DFT results

GGA-PBE predicts that tetragonal Cl5Cs2HgIPd (#107) (remark: doubtful: the cell and its end members may not have kept one structure) has an enthalpy of mixing ΔH_mix from the I4/mmm end members Cs2PdHgCl6 and Cs2PdHgI6 of 1.719 meV atom⁻¹.